compound  space group  case  method  remark  top zone-centre optical mode [1/cm]
AlS$_6$Sc$_2$Y  R3  -  r2SCAN  without LO-TO splitting  353
Rh3Ga2Al  P4/mmm  -  PBEsol  without LO-TO splitting  350
In$_5$Ti$_2$  P4/mbm  -  r2SCAN  without LO-TO splitting  232
Zn4CoIr7  C2  -  MACE-MPA-0 (machine-learned potential)  without LO-TO splitting  192
Ru7Ge3Si  P-6m2  -  MACE-MPA-0 (machine-learned potential)  without LO-TO splitting  339
B$_2$CaS$_6$Si  P1  -  MACE-MPA-0 (machine-learned potential)  without LO-TO splitting  654
BaLa$_2$Nb$_2$O$_9$  I4/mmm  -  MACE-MPA-0+D3(BJ) (machine-learned potential)  without LO-TO splitting  803
Cu$_5$NiPt$_2$  I4/mmm  -1% biaxial strain in the (100) plane  r2SCAN  without LO-TO splitting  266
B$_2$NiO$_6$Pd  R-3  -  r2SCAN+U  without LO-TO splitting  1281
GeLaNb  P4/nmm  -  PBEsol  without LO-TO splitting  248
Ir$_2$PdZn$_3$  Cmmm  -  PBEsol  without LO-TO splitting  238
C$_2$NbSi  I4$_1$/amd  -  PBEsol  without LO-TO splitting  703